Computed values

Task: estimate the r²SCAN+D3(BJ)-ATM result for InSn2 in C2/m.
Answer: DOS near EF (about ±0.2 eV) 0.496 states/eV per atom and average electron speed at the Fermi level 11.46 10⁵ m/s